Computed values

* amorphous Si3N4, Be on Si's site, mean over sites: r²SCAN (remark: the same calculation in HSE06 failed its lab check in oxides; a learned potential made the glass) trap level Et − Ev (1-/0) 0.59 eV, trap level Et − Ev (2-/1-) 0.68 eV, trap level Et − Ev (2-/0) 0.64 eV